First-principles data

With MACE-MPA-0+D3(BJ) (machine-learned potential), we obtain for a neutral vacancy on the P sublattice (V_P) (site 4 of 8) in AlGa₃In₄P₈ in Pm (32-atom cell, μi = μi(pure element)) a defect formation energy of 2.03 eV.
With r²SCAN+rVV10, we obtain for BrNiSe₂ in C2/m a Ni-site Vzz of -0.86 ×10²¹ V/m², a (Vxx − Vyy)/Vzz at the Ni site of 0.24, an absolute value of eQV_zz/h at the nickel nucleus of 3.36 MHz, a Ni NQR frequency ν_NQR (highest line) of 1.69 MHz, a Br-site Vzz of 40.8 ×10²¹ V/m² and a (Vxx − Vyy)/Vzz at the Br site of 0.34.